Crystal  Symmetry  Method  Result
Te4O4Se3S  Cm, no. 8  r²SCAN+D3(BJ)  conventional cell volume (Z = 2) 486.0 Å³
Sc2Zr3N4  C2/m  r2SCAN  conventional cell volume (18 atoms) 237.6 Å³; volume per atom 13.20 Å³
MgNb2O4  Pnnm, no. 58  PBE  conventional cell volume (14 atoms) 159.5 Å³; volume per atom 11.39 Å³
Sc3CoNiZn  I4/mmm  PET-OMat-S (machine-learned potential)  conventional cell volume 398.1 Å³; number of atoms in the cell 24
BaNbS3  Pm-3m, no. 221  r2SCAN  conventional cell volume 116.1 Å³; number of atoms in the cell 5
TiFeCoIn  F-43m, no. 216  r2SCAN  conventional cell volume 229.8 Å³; number of formula units Z 4
Pt3Al4  C2/m, no. 12  PBE  conventional cell volume 248.6 Å³; number of atoms in the cell 14
Ni2MoO4  Cmmm, no. 65  r²SCAN+U  conventional cell volume (14 atoms) 154.6 Å³